First-principles data

trigonal dilithium hexafluorozirconate was studied in revPBE, where its unit-cell volume equals 110.1 Å³ and its number of formula units Z equals 1.

SnHg3Se2Te2 in No. 35 was studied in r²SCAN, where its volume of the conventional unit cell equals 516.7 Å³ and its number of atoms in the cell equals 16.

MoFe2Al in No. 225 was studied in EAM (force field), where its unit cell volume equals 218.6 Å³ and its number of formula units Z equals 4.

Ca2TiRuO6 in No. 225 was studied in SevenNet-0 (machine-learned potential), where its cell volume V equals 477.9 Å³ and its number of formula units Z equals 4.

Within PET-OMAD-S (machine-learned potential), InAlPSb in R3m is found to have a unit cell volume (hexagonal axes) of 321.4 Å³ and a number of atoms in the cell of 12.

Within PBEsol, SrCaPd2Ga4Si2 in No. 5 is found to have a unit cell volume of 367.7 Å³, a number of formula units Z of 2 and a volume per atom of 18.38 Å³.

Within LDA, Ga2AlSb3 in No. 156 is found to have a volume of the unit cell of 167.2 Å³, a number of atoms in the cell of 6 and a volume per atom of 27.86 Å³.

Ti2Pt2InSb in No. 122 was studied in PBEsol, where its cell volume equals 467.0 Å³ and its number of formula units Z equals 4.

Within MEAM (force field), PtCu3 in No. 166 is found to have a cell volume (hexagonal axes, Z = 6) of 310.7 Å³ and a volume per atom of 12.95 Å³.

calcium difluoride in No. 225 was studied in AFQMC, where its unit-cell volume (12 atoms) equals 162.2 Å³.

Within r2SCANh, Ba4HfO6 in No. 167 is found to have a unit cell volume (hexagonal axes) of 1203 Å³, a number of formula units Z of 6 and a volume per atom of 18.22 Å³.

Within PBEsol, Ti6C3N2 in No. 12 is found to have a unit cell volume (22 atoms) of 232.2 Å³ and a volume per atom of 10.55 Å³.

InGaAs2 in P3m1 was studied in MACE-MPA-0 (machine-learned potential), where its unit cell volume equals 107.6 Å³ and its number of formula units Z equals 1.

Zn2V3MnO8 in No. 166 was studied in MACE-MPA-0 (machine-learned potential), where its cell volume V (hexagonal axes) equals 472.5 Å³ and its number of atoms in the cell equals 42.

Nd3Ga3Ge2O10S3 in No. 190 was studied in r2SCAN0, where its conventional cell volume (Z = 2) equals 636.3 Å³.

Mg3Lu2Sc in No. 164 was studied in LDA, where its conventional cell volume (6 atoms) equals 137.9 Å³ and its volume per atom equals 22.98 Å³.